{"compound": "C₉H₁₂N₂O₂S", "space_group": "P2₁, No. 4", "method": "r2SCAN+rVV10", "shear modulus [GPa]": 6.8, "Young's modulus [GPa]": 17.4, "Poisson ratio": 0.27, "density [g/cm³]": 1.49, "hydrostatic bulk modulus [GPa]": 12.4, "universal anisotropy index": 1.0}